formula & case & method & remark & substitution energy [eV] \\
\hline
kesterite-type copper zinc tin selenide & Sn-site Re, 1-in-5 replacement & optB88-vdW & doubtful: it includes the strain energy of another functional's geometry & 2.86 \\
δ-Sb2Te & Sn_Sb defect (site 1 of 3), on 1 of 24 sublattice sites & HSE06+D3(BJ) & doubtful: it includes the strain energy of another functional's geometry & 0.04 \\